{"formula": "CsCoCl3", "sg": "P63/mmc, #194", "xc": "r2SCAN+rVV10", "volume of the unit cell (Z = 2) [Å³]": 261.3, "volume per atom [Å³]": 26.13}
{"formula": "Ca14CuCdO16", "sg": "Pmmm, #47", "xc": "r2SCAN+U", "unit cell volume (32 atoms) [Å³]": 431.4}
{"formula": "CdCu2SnTe3Se", "sg": "Cm, #8", "xc": "vdW-DF3-opt1", "unit cell volume (Z = 2) [Å³]": 455.0}
{"formula": "TiGeSi2N4O2", "sg": "P1", "xc": "PBEsol", "cell volume [Å³]": 135.1, "number of atoms in the cell": 10, "volume per atom [Å³]": 13.51}
{"formula": "Sn2S3", "sg": "R-3, #148", "xc": "r2SCAN+rVV10", "unit cell volume (hexagonal axes, Z = 6) [Å³]": 750.3}
{"formula": "Ba2Si3Ge", "sg": "C2, #5", "xc": "SevenNet-0 (machine-learned potential)", "cell volume [Å³]": 322.6, "number of formula units Z": 2, "volume per atom [Å³]": 26.89}
{"formula": "LuNiZn4", "sg": "P-6m2, #187", "xc": "OFR2", "conventional cell volume (Z = 1) [Å³]": 90.54}
{"formula": "Ge3Si", "sg": "P3m1, #156", "xc": "PBEsol", "volume of the conventional unit cell [Å³]": 176.2, "number of formula units Z": 2, "volume per atom [Å³]": 22.02}